orthorhombic GeH3Br (space group Cmc2_1, no. 36)
functional: DFT-LDA
unit cell volume (20 atoms): 298.8 Å³
volume per atom: 14.94 Å³

orthorhombic Ge2SiC (space group Pmm2, no. 25)
functional: PET-MAD-S 1.6 (machine-learned potential)
unit cell volume (Z = 2): 133.9 Å³

beta-diindium triselenide
functional: PBE+D3(BJ)
unit cell volume (hexagonal axes): 371.5 Å³
number of atoms in the cell: 15

tetragonal PbZrF8 (lead zirconium fluoride) (space group P-4, no. 81)
functional: r²SCAN
unit cell volume: 112.7 Å³
number of atoms in the cell: 10

rhombohedral yttrium monoaluminate (YAlO3) (space group R32, no. 155)
functional: MACE-MPA-0 (machine-learned potential)
unit cell volume (hexagonal axes): 351.7 Å³
number of formula units Z: 6
volume per atom: 11.72 Å³

C11H11ClN4O2 (space group Cc)
functional: r2SCAN+rVV10
unit cell volume: 1109 Å³
number of atoms in the cell: 116

cubic SnPb3Te4 (tin lead telluride) (space group Pm-3m, no. 221)
functional: rVV10+SOC
unit cell volume: 282.1 Å³
number of atoms in the cell: 8

4H-zinc(II) sulfide (space group P6_3mc, no. 186)
functional: GGA-PBE
unit cell volume (Z = 4): 161.6 Å³

cubic intermetallic WIr3 (space group Pm-3m, no. 221)
functional: HSE
unit cell volume: 57.22 Å³
number of formula units Z: 1

orthorhombic Ag2GeSTe2 (space group Cmc2_1, no. 36)
functional: PET-OMat-S (machine-learned potential)
unit cell volume: 689.1 Å³
number of formula units Z: 4

rock-salt thulium monoantimonide
functional: GGA-PBEsol
unit cell volume (Z = 4): 229.4 Å³

V5Ni (space group Cmmm)
functional: PET-OMat-S (machine-learned potential)
unit cell volume (Z = 2): 155.5 Å³

monoclinic Sr2HfCrO6 (strontium hafnium chromium oxide) (space group C2/m, no. 12)
functional: PBE+U
unit cell volume (20 atoms): 254.8 Å³

tetragonal intermetallic MnPt2Ga (space group P4/mmm, no. 123)
functional: HSE
remark: not the ground state
unit cell volume: 59.77 Å³
number of atoms in the cell: 4
volume per atom: 14.94 Å³

tetragonal CrMoO6 (chromium molybdenum oxide) (space group P4mm, no. 99)
functional: GGA-PBE
remark: doubtful: it relaxed to a cell whose proportions differ from the given one's by over 8%
unit cell volume: 119.3 Å³
number of formula units Z: 1

tetragonal Hg2SnSiAs4 (space group I-4, no. 82)
functional: HSE
unit cell volume: 419.2 Å³
number of formula units Z: 2
volume per atom: 26.20 Å³